## ZnP2 (zinc diphosphide) (I4122)
PET-OMAD-S (machine-learned potential) results
cell volume V: 215.7 Å³
number of atoms in the cell: 12
volume per atom: 17.98 Å³

## MgAl2SiN4 (I-42m)
DFT-HSE06 results
cell volume V (16 atoms): 167.4 Å³

## BaAg2In3 (C2/m)
DFT-r2SCAN results
cell volume V (Z = 6): 947.2 Å³

## CaCdMgSi2 (I-4m2)
DFT-r2SCAN results
cell volume V (Z = 2): 212.3 Å³
volume per atom: 21.23 Å³

## Cd24Zn7VO32 (Cm)
DFT-r2SCAN results
cell volume V: 1933 Å³
number of formula units Z: 2

## Ba2AlP2 (Cmc21)
DFT-PBEsol results
cell volume V (20 atoms): 584.7 Å³

## Ti4N (Pm-3m)
BLYP results
cell volume V (Z = 1): 74.49 Å³
volume per atom: 14.90 Å³

## Cs3Ce2ThS6 (C2/m)
r²SCAN+rVV10 results
cell volume V: 745.0 Å³
number of formula units Z: 2

## V5Se2S6 (C2/m)
DFT-r2SCAN results
cell volume V (Z = 2): 474.8 Å³
volume per atom: 18.26 Å³

## TaTi2W3 (P4/mmm)
vdW-DF2 results
cell volume V: 103.9 Å³
number of formula units Z: 1

## ZrVN (P3m1)
DFT-HSE06 results
cell volume V (Z = 1): 39.07 Å³

## MnCo2Pd (P4mm)
DFT-PBE results
cell volume V: 51.53 Å³
number of formula units Z: 1

## Fr2Ga2Sb2O (C2/m)
r²SCAN+D3(BJ) results
cell volume V: 437.8 Å³
number of atoms in the cell: 14

## GeSiO4 (C2221)
MACE-MPA-0 (machine-learned potential) results
cell volume V: 786.3 Å³
number of formula units Z: 8

## CaNi5P3 (Cmcm)
DFT-r2SCAN results
cell volume V (36 atoms): 467.6 Å³
volume per atom: 12.99 Å³

## B6PN5 (P31m)
GFN1-xTB (tight binding) results
cell volume V (12 atoms): 82.18 Å³